Calculated properties

2H-WSSe (P6_3mc) was studied in optB88-vdW, where its cell volume equals 119.3 Å³ and its number of atoms in the cell equals 6.
Within GGA-PBEsol, orthorhombic Ta2Nb4AsP5 (Imm2) is found to have a unit-cell volume (24 atoms) of 378.7 Å³ and a volume per atom of 15.78 Å³.
monoclinic PbLuO2F (P2_1/c) was studied in r2SCAN+rVV10, where its unit-cell volume (20 atoms) equals 317.2 Å³.
Within r²SCAN, LaMgIrIn3 (Pmma) is found to have a cell volume V of 275.5 Å³ and a number of atoms in the cell of 12.
Within r²SCAN, BaSrZnBi2 (Cmc21) is found to have a conventional cell volume of 716.2 Å³ and a number of formula units Z of 4.
Within r²SCAN, hexagonal TaCoGa (P-62m) is found to have a unit cell volume (9 atoms) of 125.9 Å³ and a volume per atom of 13.99 Å³.
Within HISS, Mg2Sc6C (Fm-3m) is found to have a cell volume of 788.4 Å³ and a number of atoms in the cell of 36.
rhombohedral PdCu6 (R-3m) was studied in r2SCAN-L, where its unit cell volume (hexagonal axes, 21 atoms) equals 258.5 Å³.
tetragonal Ag3Cu (I4/mmm) was studied in HSE, where its cell volume (8 atoms) equals 131.2 Å³.
Within vdW-DF-cx, monoclinic silicon disulfide (P2_1/c) is found to have a cell volume (12 atoms) of 271.2 Å³ and a volume per atom of 22.60 Å³.
Within TPSS, tetragonal LiYTe2 (P4/mmm) is found to have a volume of the unit cell (Z = 1) of 113.5 Å³.
tetragonal La3Si2C2 (I4/mmm) was studied in HISS, where its volume of the unit cell equals 301.6 Å³, its number of formula units Z equals 2 and its volume per atom equals 21.55 Å³.
Within HSE06+D3, gamma-InSe (R3m) is found to have a unit cell volume (hexagonal axes, Z = 6) of 361.6 Å³.
Within LAK, rock salt strontium selenide (Fm-3m) is found to have a cell volume V (8 atoms) of 252.8 Å³.
Within r2SCAN+rVV10, orthorhombic ScAg3GaBi3 (Pmm2) is found to have a conventional cell volume (16 atoms) of 369.6 Å³ and a volume per atom of 23.10 Å³.
Within r²SCAN, trigonal RbBiMgPdO6 (P312) is found to have a unit cell volume of 171.5 Å³, a number of atoms in the cell of 10 and a volume per atom of 17.15 Å³.
Within r2SCAN+rVV10, monoclinic AcSb2O4I (C2/m) is found to have a conventional cell volume of 326.6 Å³ and a number of atoms in the cell of 16.
Within GGA-PBEsol, tetragonal Nb2MoB2 (P4/mbm) is found to have a unit cell volume (10 atoms) of 119.9 Å³.
Within GGA-PBE, orthorhombic B4AlSb3As2 (Imm2) is found to have a volume of the conventional unit cell of 369.1 Å³ and a number of atoms in the cell of 20.
tetragonal Li2PbGeSe4 (I-42m) was studied in LDA, where its unit cell volume equals 359.3 Å³ and its number of atoms in the cell equals 16.
tetragonal HfZr2VO8 (P-4m2) was studied in PET-OMat-S (machine-learned potential), where its unit-cell volume equals 132.5 Å³, its number of formula units Z equals 1 and its volume per atom equals 11.04 Å³.
cubic titanium monosilicide (Fm-3m) was studied in GGA-PBE, where its unit cell volume equals 132.1 Å³ and its number of atoms in the cell equals 8.
Within HSE12+SOC, rhombohedral BaIrNiAg (R3m) is found to have a conventional cell volume (hexagonal axes) of 269.4 Å³ and a number of formula units Z of 3.
monoclinic rubidium ruthenate (P2_1/c) was studied in r²SCAN, where its unit-cell volume (Z = 4) equals 558.0 Å³.
Within HSE, tetragonal Ba2Au3Al4As (P-4m2) is found to have a conventional cell volume of 227.4 Å³, a number of formula units Z of 1 and a volume per atom of 22.74 Å³.
Within r2SCAN+rVV10, LiCuThI6 (R3) is found to have a conventional cell volume (hexagonal axes) of 999.3 Å³ and a number of atoms in the cell of 27.
Within r²SCAN, cubic Ca3MgO (Pm-3m) is found to have a unit cell volume of 122.0 Å³, a number of atoms in the cell of 5 and a volume per atom of 24.39 Å³.
rhombohedral Al2PSb (R3m) was studied in r²SCAN, where its unit-cell volume (hexagonal axes, 24 atoms) equals 594.3 Å³.
Within r²SCAN, Ni2CoIn3 (Cmmm) is found to have a conventional cell volume of 203.5 Å³, a number of atoms in the cell of 12 and a volume per atom of 16.96 Å³.
Within r²SCAN, tetragonal PbSrTi2O6 (P4mm) is found to have a unit cell volume of 121.3 Å³, a number of formula units Z of 1 and a volume per atom of 12.13 Å³.
In2GeTe (I-42d) was studied in r2SCAN+rVV10, where its volume of the unit cell equals 516.0 Å³, its number of formula units Z equals 4 and its volume per atom equals 32.25 Å³.
Within r²SCAN, monoclinic KWO3F (P2_1/m) is found to have a cell volume of 191.8 Å³ and a number of atoms in the cell of 12.